{"compound": "BNH₅F", "space_group": "Cmc2₁, No. 36", "method": "HLE17", "median energy of the optical transitions [eV]": 15.15}
{"compound": "CrGa4", "space_group": "Im-3m", "method": "HSE06 + spin-orbit coupling", "undoped conductivity over relaxation time (300 K) [×10¹⁸ per Ω m s]": 31, "undoped conductivity over relaxation time (600 K) [×10¹⁸ per Ω m s]": 34, "undoped conductivity over relaxation time (900 K) [×10¹⁸ per Ω m s]": 39}
{"compound": "Sr₃Mg₂Bi₄", "space_group": "C2/m, No. 12", "method": "r2SCAN+rVV10", "electrons per atom (filled shells, Bi 6s)": 1.8, "band centre from the Fermi level (filled shells, Bi 6s) [eV]": -10.40, "electrons per atom (filled shells, Bi 6p)": 4.6, "band centre from the Fermi level (filled shells, Bi 6p) [eV]": -1.83}
{"compound": "TaFe₄In", "space_group": "F4̄3m, No. 216", "method": "r2SCAN", "unscreened plasma energy of free electrons [eV]": 2.31, "lowest plasmon [eV]": 16.02, "sunlight absorbed by an opaque piece [%]": 41, "daylight through a 10 nm film [%]": 19, "mean interband ε2 from 800 to 2500 nm": 48}